lanthanum copper germanide LaCu3Ge2 (space group P63/mmc); GGA-PBEsol; cell volume: 201.5 Å³; number of formula units Z: 2; volume per atom: 16.80 Å³
intermetallic InAl5 (space group P2/m); PET-MAD-S 1.6 (machine-learned potential); cell volume V (Z = 1): 105.3 Å³